Crystal & Space group & Method & Result \\
\hline
monoclinic Na2NpSbSe4 & #10 & r2SCAN+rVV10 & largest local spin moment inside an integration sphere 3.73 μB \\
L12 Ni3Sn & #221 & PBEsol+SOC & T_c (μ* = 0.10) 0.00 K; T_c (μ* = 0.16) 0.00 K \\